Computed values

La$_2$FeO$_4$ (I4/mmm, #139) was studied in AM05 (remark: other calculations of this phase find no net moment), where its total magnetic moment equals 2.96 μB/formula unit.

SnC (tin carbide) (P$\bar{1}$, #2) was studied in r2SCAN+rVV10, where its total spin moment equals 0.00 μB per formula unit.

Within r2SCAN, Mn$_5$Ni$_8$Sn$_3$ (R$\bar{3}$m, #166) is found to have a total spin moment of 22.94 μB/formula unit.

Within r2SCAN+U, CrNbVO6 (P42nm) is found to have a magnetic moment of 4.00 μB/formula unit.

Within r2SCAN+rVV10, SrSn$_3$Se$_4$ (Pm$\bar{3}$m, #221) is found to have a magnetic moment per formula unit of 0.00 μB.

Within r2SCAN, Mg$_2$BiI (I$\bar{4}$2d, #122) is found to have a net magnetic moment of 0.00 μB/formula unit.

NiTaO$_4$ (P2$_1$/c, #14) was studied in r2SCAN+U (remark: the magnetic order is undecided), where its magnetic moment per formula unit equals 0.00 μB.

Sr2Rh5B4 (Cmmm) was studied in PBEsol, where its magnetic moment per formula unit equals 0.00 μB.